Computed values

Formula  Symmetry  Method  Result
Bi₂Nb₃P₂Ta  Pmm2, no. 25  PET-OMAD-S (machine-learned potential)  unit cell volume 152.2 Å³; number of formula units Z 1
Ag₂GaIn  P4/mmm, no. 123  hybrid DFT (HSE06)  volume of the unit cell 76.91 Å³; number of atoms in the cell 4
B2 AlPt  -  DFT (PBE)  volume of the unit cell 29.52 Å³; number of formula units Z 1
PdS₂ (palladium disulfide)  P3̄m1, no. 164  vdW-DF-cx  unit cell volume (Z = 1) 50.16 Å³
Ga₂In  Fd3̄m, no. 227  PET-OMAD-S (machine-learned potential)  cell volume V 498.6 Å³; number of formula units Z 8
Cu₂Si  Immm, no. 71  DFT (r2SCAN)  unit cell volume 71.65 Å³; number of atoms in the cell 6; volume per atom 11.94 Å³
Hg₃MgSe₄  Pm, no. 6  DFT (r2SCAN)  volume of the conventional unit cell 230.3 Å³; number of formula units Z 1
CeLu₂MgN₄  Cmmm, no. 65  DFT (r2SCAN)  volume of the unit cell 216.2 Å³; number of formula units Z 2; volume per atom 13.51 Å³
BiLi₃Mg₂O₆  C2/m, no. 12  HISS+SOC  cell volume V 233.8 Å³; number of formula units Z 2; volume per atom 9.742 Å³
Mn2CoGe  Imm2  DFT (r2SCAN)  conventional cell volume 104.8 Å³; number of atoms in the cell 8
In₅RhTh  P4/mmm, no. 123  DFT (r2SCAN)  conventional cell volume 167.2 Å³; number of formula units Z 1; volume per atom 23.88 Å³
H₂Na₃O₂Y  R3̄m, no. 166  DFT (r2SCAN)  volume of the unit cell (hexagonal axes) 331.4 Å³; number of atoms in the cell 24